Calculated properties

Mg₂Ga₉Sn (P4/mmm, No. 123) | r2SCAN meta-GGA | field gradient Vzz (Mg) -0.03 ×10²¹ V/m² | field gradient Vzz (Sn) 5.87 ×10²¹ V/m² | field gradient's asymmetry (Sn) 0.00
CaPdPt₂B (P4/mmm, No. 123) | r2SCAN meta-GGA | field gradient Vzz (Ca) -1.56 ×10²¹ V/m² | field gradient's asymmetry (Ca) 0.00 | quadrupole coupling size (Ca) 1.54 MHz | highest NQR line (Ca) 0.331 MHz | field gradient Vzz (Pd) -7.26 ×10²¹ V/m² | field gradient's asymmetry (Pd) 0.00
Ba₂H₃Cl (P-3m1, No. 164) | r2SCAN meta-GGA | field gradient Vzz (Ba) 8.72 ×10²¹ V/m² | field gradient's asymmetry (Ba) 0.00 | quadrupole coupling size (Ba) 49.8 MHz | highest NQR line (Ba) 24.9 MHz | field gradient Vzz (Cl) -0.55 ×10²¹ V/m² | field gradient's asymmetry (Cl) 0.00
Ti₄Fe₂In₅ (P2/m, No. 10) | r2SCAN meta-GGA | field gradient Vzz (Fe) -3.40 ×10²¹ V/m² | field gradient's asymmetry (Fe) 0.23
BaSr₂F₈ (Immm, No. 71) | r2SCAN meta-GGA | field gradient Vzz (Ba) -13.2 ×10²¹ V/m² | field gradient's asymmetry (Ba) 0.08 | quadrupole coupling size (Ba) 75.3 MHz | highest NQR line (Ba) 37.7 MHz | field gradient Vzz (Sr) -3.07 ×10²¹ V/m² | field gradient's asymmetry (Sr) 0.19
BaNiSb2 (Fmm2) | r2SCAN+rVV10 | field gradient Vzz (Ba) -3.02 ×10²¹ V/m² | field gradient's asymmetry (Ba) 0.04 | quadrupole coupling size (Ba) 17.2 MHz | highest NQR line (Ba) 8.62 MHz | field gradient Vzz (Ni) -0.19 ×10²¹ V/m² | field gradient's asymmetry (Ni) 0.54
Ba3In4Bi4 (Immm) | r2SCAN+rVV10 | field gradient Vzz (In) -5.45 ×10²¹ V/m² | field gradient's asymmetry (In) 0.92 | quadrupole coupling size (In) 102 MHz | highest NQR line (In) 15.7 MHz
La₆FeAs₂ (P-62m, No. 189) | r2SCAN+rVV10 | field gradient Vzz (Fe) -5.60 ×10²¹ V/m² | field gradient's asymmetry (Fe) 0.11 | field gradient Vzz (As) -0.54 ×10²¹ V/m² | field gradient's asymmetry (As) 0.50 | quadrupole coupling size (As) 4.09 MHz | highest NQR line (As) 2.13 MHz
CdCl₂·2H₂O (C2/m, No. 12) | r2SCAN+rVV10 | field gradient Vzz (Cd) -2.62 ×10²¹ V/m² | field gradient's asymmetry (Cd) 0.50 | field gradient Vzz (O) -16.2 ×10²¹ V/m² | field gradient's asymmetry (O) 0.60 | quadrupole coupling size (O) 10.0 MHz | highest NQR line (O) 2.83 MHz
Y₂NbPt₃Ge₄ (P-4m2, No. 115) | r2SCAN meta-GGA | field gradient Vzz (Y) 2.52 ×10²¹ V/m² | field gradient's asymmetry (Y) 0.83 | field gradient's asymmetry (Nb) 0.00
CaNi₄Cu (F-43m, No. 216) | r2SCAN meta-GGA | field gradient Vzz (Ca) 0.00 ×10²¹ V/m² | field gradient Vzz (Ni) -0.17 ×10²¹ V/m² | field gradient's asymmetry (Ni) 0.00 | quadrupole coupling size (Ni) 0.674 MHz | highest NQR line (Ni) 0.337 MHz | field gradient Vzz (Cu) 0.00 ×10²¹ V/m²
FeCrN₂ (I-42d, No. 122) | r2SCAN meta-GGA | field gradient Vzz (Fe) 1.08 ×10²¹ V/m² | field gradient's asymmetry (Fe) 0.00 | field gradient Vzz (Cr) -1.10 ×10²¹ V/m² | field gradient's asymmetry (Cr) 0.00 | quadrupole coupling size (Cr) 4.00 MHz | highest NQR line (Cr) 2.00 MHz
Ag₂Cd(CO₃)₂ (R-3, No. 148) | r2SCAN meta-GGA | field gradient Vzz (O) 12.2 ×10²¹ V/m² | field gradient's asymmetry (O) 0.97 | quadrupole coupling size (O) 7.57 MHz | highest NQR line (O) 2.01 MHz
YSc₃Te₆ (P2₁/m, No. 11) | r2SCAN+rVV10 | field gradient Vzz (Y) -1.36 ×10²¹ V/m² | field gradient's asymmetry (Y) 0.75
SrNiIrCu (R3m, No. 160) | r2SCAN meta-GGA | field gradient Vzz (Sr) -9.33 ×10²¹ V/m² | field gradient's asymmetry (Sr) 0.00 | quadrupole coupling size (Sr) 68.8 MHz | highest NQR line (Sr) 11.5 MHz | field gradient Vzz (Ni) -8.34 ×10²¹ V/m² | field gradient's asymmetry (Ni) 0.00
Cd₂PCl₂ (P2₁/c, No. 14) | r2SCAN meta-GGA | field gradient Vzz (P) 6.85 ×10²¹ V/m² | field gradient's asymmetry (P) 0.29
Pd₈SiP₂ (C2/m, No. 12) | r2SCAN meta-GGA | field gradient Vzz (Si) 2.55 ×10²¹ V/m² | field gradient's asymmetry (Si) 0.15 | field gradient Vzz (P) 2.23 ×10²¹ V/m² | field gradient's asymmetry (P) 0.39
Fr₃Cu₃Sb₂ (R-3m, No. 166) | r2SCAN+rVV10 | field gradient Vzz (Cu) -8.54 ×10²¹ V/m² | field gradient's asymmetry (Cu) 0.13 | quadrupole coupling size (Cu) 45.4 MHz | highest NQR line (Cu) 22.8 MHz | field gradient Vzz (Sb) 0.08 ×10²¹ V/m² | field gradient's asymmetry (Sb) 0.00
Mg2Pd3Pt3 (Pmmm) | r2SCAN meta-GGA | field gradient Vzz (Mg) -0.25 ×10²¹ V/m² | field gradient's asymmetry (Mg) 0.75 | quadrupole coupling size (Mg) 1.21 MHz | highest NQR line (Mg) 0.334 MHz
Sb₃AsS₆ (Cmc2₁, No. 36) | r2SCAN+rVV10 | field gradient Vzz (As) -14.9 ×10²¹ V/m² | field gradient's asymmetry (As) 0.43 | quadrupole coupling size (As) 112 MHz | highest NQR line (As) 57.8 MHz
Ti4AuAlC2 (P-6m2) | r2SCAN meta-GGA | field gradient Vzz (Al) -4.54 ×10²¹ V/m² | field gradient's asymmetry (Al) 0.00 | quadrupole coupling size (Al) 16.1 MHz | highest NQR line (Al) 4.83 MHz | field gradient Vzz (C) 0.22 ×10²¹ V/m² | field gradient's asymmetry (C) 0.00
Ba2ZrTe4 (P21/m) | r2SCAN+rVV10 | field gradient Vzz (Zr) 3.98 ×10²¹ V/m² | field gradient's asymmetry (Zr) 0.19 | quadrupole coupling size (Zr) 16.9 MHz | highest NQR line (Zr) 5.04 MHz
Zr3TiSb2 (Immm) | r2SCAN meta-GGA | field gradient Vzz (Ti) -3.92 ×10²¹ V/m² | field gradient's asymmetry (Ti) 0.09 | quadrupole coupling size (Ti) 23.4 MHz | highest NQR line (Ti) 5.02 MHz | field gradient Vzz (Sb) 0.81 ×10²¹ V/m² | field gradient's asymmetry (Sb) 0.27
Ni₉CuZn₂ (P4/mmm, No. 123) | r2SCAN meta-GGA | field gradient Vzz (Cu) -0.10 ×10²¹ V/m² | field gradient's asymmetry (Cu) 0.00 | quadrupole coupling size (Cu) 0.523 MHz | highest NQR line (Cu) 0.262 MHz | field gradient Vzz (Zn) -0.06 ×10²¹ V/m² | field gradient's asymmetry (Zn) 0.00
Na₃MnCr₃Se₈ (R-3m, No. 166) | r2SCAN meta-GGA | field gradient Vzz (Na) -0.38 ×10²¹ V/m² | field gradient's asymmetry (Na) 0.03 | quadrupole coupling size (Na) 0.967 MHz | highest NQR line (Na) 0.484 MHz | field gradient Vzz (Mn) 0.86 ×10²¹ V/m² | field gradient's asymmetry (Mn) 0.00
Co₇Pd (Fm-3m, No. 225) | r2SCAN meta-GGA | field gradient Vzz (Pd) 0.00 ×10²¹ V/m²
Mn₂O₃F (Cmcm, No. 63) | r2SCAN+U | field gradient Vzz (F) 11.4 ×10²¹ V/m² | field gradient's asymmetry (F) 0.65
K₃Ac(BO₃)₂ (P-3m1, No. 164) | r2SCAN meta-GGA | field gradient Vzz (Ac) -24.4 ×10²¹ V/m² | field gradient's asymmetry (Ac) 0.00 | field gradient Vzz (B) 2.68 ×10²¹ V/m² | field gradient's asymmetry (B) 0.00 | quadrupole coupling size (B) 2.63 MHz | highest NQR line (B) 1.32 MHz
MnSn₄Se₅ (I4, No. 79) | r2SCAN+rVV10 | field gradient Vzz (Mn) 2.69 ×10²¹ V/m² | field gradient's asymmetry (Mn) 0.00 | quadrupole coupling size (Mn) 21.5 MHz | highest NQR line (Mn) 6.44 MHz | field gradient Vzz (Sn) -1.87 ×10²¹ V/m² | field gradient's asymmetry (Sn) 0.71
Zr2Ti4Ga3N3 (C2/c) | r2SCAN meta-GGA | field gradient Vzz (Zr) 1.26 ×10²¹ V/m² | field gradient's asymmetry (Zr) 0.91 | quadrupole coupling size (Zr) 5.37 MHz | highest NQR line (Zr) 1.44 MHz
Ni₄Rh₄Zn (I4/mmm, No. 139) | r2SCAN meta-GGA | field gradient Vzz (Zn) -2.11 ×10²¹ V/m² | field gradient's asymmetry (Zn) 0.00 | quadrupole coupling size (Zn) 6.23 MHz | highest NQR line (Zn) 1.87 MHz
PtAu₆Zn (I4/mmm, No. 139) | r2SCAN meta-GGA | field gradient Vzz (Zn) 1.25 ×10²¹ V/m² | field gradient's asymmetry (Zn) 0.00 | quadrupole coupling size (Zn) 3.67 MHz | highest NQR line (Zn) 1.10 MHz